We ran r²SCAN on the (110) facet of chalcopyrite ZnSnAs$_{2}$ and found that its r2SCAN-calculated energy of nondissociative adsorption of H$_{2}$O is -0.79 eV.